First-principles data

formula & space group & functional & result \\
\hline
Fe2AlGe & I4/mmm & r2SCAN meta-GGA & cell volume (8 atoms) 100.2 Å³ \\
NaCl-type InSe & - & r2SCAN meta-GGA & unit-cell volume (Z = 4) 201.4 Å³ \\
Ag & - & EAM (force field) & conventional cell volume 68.42 Å³; number of atoms in the cell 4 \\
monoclinic AsBGa$_{2}$InP$_{3}$ & No. 8 & MS1 & conventional cell volume (Z = 2) 317.5 Å³ \\
orthorhombic As$_{2}$Ni$_{4}$P$_{2}$PdRh$_{3}$ & No. 38 & GGA-PBEsol & cell volume V 299.3 Å³; number of atoms in the cell 24 \\
Cs2CuIrCl6 & Fm-3m & r2SCAN meta-GGA & unit cell volume 982.2 Å³; number of formula units Z 4 \\
CsCl-type ITl & - & GGA-PBE & unit cell volume (2 atoms) 78.16 Å³; volume per atom 39.08 Å³ \\
tetragonal CoMo$_{2}$Ni & No. 139 & GGA-PBEsol & cell volume (Z = 2) 101.0 Å³ \\